First-principles data

Within r2SCAN+rVV10, UH12C8O6 (P-1, no. 2) is found to have a phonon entropy at 50 K of 30 J/(mol K), a phonon entropy at 100 K of 92 J/(mol K), a phonon entropy at 200 K of 202 J/(mol K), a phonon entropy at 298 K of 294 J/(mol K), a phonon entropy at 600 K of 529 J/(mol K) and a phonon entropy at 1000 K of 772 J/(mol K).

Ag5CuF8 (I-4, no. 82) was studied in r2SCAN meta-GGA, where its phonon entropy at 50 K equals 88 J/(mol K), its phonon entropy at 100 K equals 204 J/(mol K), its phonon entropy at 200 K equals 384 J/(mol K), its phonon entropy at 298 K equals 507 J/(mol K), its phonon entropy at 600 K equals 741 J/(mol K) and its phonon entropy at 1000 K equals 917 J/(mol K).